DFT results

Task: estimate the hybrid DFT (HSE06) result for CuInTe2 [I-42d].
Answer: volume of the unit cell 488.8 Å³ and number of formula units Z 4

Q: What does SevenNet-l3i5 (machine-learned potential) give for NiCu [Pm$\bar{3}$m]?
A: The volume of the unit cell is 22.12 Å³, the number of atoms in the cell is 2 and the volume per atom is 11.06 Å³.

Q: What does DFT (r2SCAN) give for Sr$_{2}$Ca$_{2}$Fe$_{6}$Ru$_{2}$GeSi$_{7}$ [P4mm]?
A: The volume of the unit cell is 344.8 Å³ and the number of atoms in the cell is 20.

Task: estimate the rev-vdW-DF2 result for WNbS$_{4}$ [P$\bar{6}$m2].
Answer: volume of the unit cell 111.4 Å³ and number of formula units Z 1

Task: estimate the r²SCAN+rVV10 result for NaSbSe$_{2}$ [P2$_{1}$/c].
Answer: volume of the unit cell (Z = 4) 419.7 Å³

Q: What does DFT (r2SCAN) give for Ti$_{5}$Cu [Cmmm]?
A: The volume of the unit cell is 196.1 Å³, the number of formula units Z is 2 and the volume per atom is 16.34 Å³.

Task: estimate the hybrid DFT (HSE06) result for CaZn$_{3}$Ta$_{4}$N$_{4}$O$_{8}$ [P$\bar{4}$2m].
Answer: volume of the unit cell 230.6 Å³, number of atoms in the cell 20 and volume per atom 11.53 Å³

Task: estimate the DFT (r2SCAN) result for Ag$_{2}$HgSiS$_{3}$Te [Cm].
Answer: volume of the unit cell 388.7 Å³, number of formula units Z 2 and volume per atom 24.29 Å³

Q: What does MACE-MPA-0 (machine-learned potential) give for beta-WP$_{2}$?
A: The volume of the unit cell is 175.2 Å³, the number of atoms in the cell is 12 and the volume per atom is 14.60 Å³.

Task: estimate the rigid-ion Morse (force field) result for Mg$_{4}$TiSnO$_{8}$ [F$\bar{4}$3m].
Answer: volume of the unit cell 628.8 Å³, number of formula units Z 4 and volume per atom 11.23 Å³

Q: What does DFT (r2SCAN) give for YInWO6 [P2/c]?
A: The volume of the unit cell (Z = 4) is 439.2 Å³.

Task: estimate the DFT (r2SCAN) result for CaCu$_{4}$In [F$\bar{4}$3m].
Answer: volume of the unit cell (Z = 4) 372.7 Å³

Q: What does PET-MAD-S 1.6 (machine-learned potential) give for HfZrTaN$_{3}$ [P3m1]?
A: The volume of the unit cell (12 atoms) is 138.0 Å³ and the volume per atom is 11.50 Å³.

Q: What does r²SCAN+rVV10 give for PdTl2I4Cl2 [Pc]?
A: The volume of the unit cell (Z = 2) is 587.2 Å³.

Q: What does DFT (LDA) give for GeSb$_{2}$Se$_{4}$ [I$\bar{4}$m2]?
A: The volume of the unit cell is 350.6 Å³ and the number of formula units Z is 2.

Q: What does r²SCAN+D3(BJ) give for KHI$_{2}$ [I4/mcm]?
A: The volume of the unit cell is 536.7 Å³ and the number of formula units Z is 4.

Q: What does rev-vdW-DF2 give for Au2AgInSn4 [P2/m]?
A: The volume of the unit cell (8 atoms) is 205.5 Å³.

Task: estimate the DFT (r2SCAN) result for α-MgSO$_{4}$.
Answer: volume of the unit cell 261.7 Å³ and number of atoms in the cell 24

Q: What does DFT (r2SCAN) give for BaLaCuSe$_{4}$ [I4mm]?
A: The volume of the unit cell is 356.4 Å³ and the number of formula units Z is 2.

Task: estimate the r²SCAN+rVV10 result for Mn$_{5}$SbTe$_{2}$ [I4/mmm] (remark: doubtful: it relaxed to a cell whose proportions differ from the given one's by over 8%).
Answer: volume of the unit cell 348.8 Å³, number of atoms in the cell 16 and volume per atom 21.80 Å³

Q: What does DFT-PBEsol give for Sr4Hf2ZrSnO12 [P2/m]?
A: The volume of the unit cell is 269.6 Å³ and the number of formula units Z is 1.

Task: estimate the DFT-PBEsol result for FeRh$_{2}$Pb [I4/mmm].
Answer: volume of the unit cell (8 atoms) 122.2 Å³ and volume per atom 15.27 Å³

Q: What does DFT (r2SCAN) give for Zr$_{5}$Rh$_{4}$Cu [P4/mmm]?
A: The volume of the unit cell (10 atoms) is 175.7 Å³.

Task: estimate the DFT (r2SCAN) result for CaBi$_{2}$Se$_{4}$ [Pnma].
Answer: volume of the unit cell 802.2 Å³, number of formula units Z 4 and volume per atom 28.65 Å³

Task: estimate the DFT-PBE result for anglesite (PbSO$_{4}$).
Answer: volume of the unit cell 339.4 Å³, number of formula units Z 4 and volume per atom 14.14 Å³

Q: What does rVV10 give for Ga7AlTe8 [P3m1]?
A: The volume of the unit cell is 506.8 Å³ and the number of atoms in the cell is 16.

Q: What does DFT-PBEsol give for MoRu2Ni [P4/mmm]?
A: The volume of the unit cell (Z = 1) is 52.18 Å³.

Task: estimate the PET-OMat-S (machine-learned potential) result for Sc2Ag [I4/mmm].
Answer: volume of the unit cell (6 atoms) 132.2 Å³

Task: estimate the DFT-PBE result for U$_{2}$Ir$_{3}$Zn$_{14}$ [R$\bar{3}$m].
Answer: volume of the unit cell (hexagonal axes, 57 atoms) 923.4 Å³

Q: What does vdW-DF3-opt1 give for β-CuI [P$\bar{3}$m1]?
A: The volume of the unit cell (Z = 2) is 101.6 Å³.

Q: What does DFT-PBE give for HfZrGe$_{2}$O$_{8}$ [I$\bar{4}$]?
A: The volume of the unit cell is 256.8 Å³ and the number of atoms in the cell is 24.

Q: What does DFT (r2SCAN) give for NiIrIn [C2/m]?
A: The volume of the unit cell (12 atoms) is 178.7 Å³ and the volume per atom is 14.89 Å³.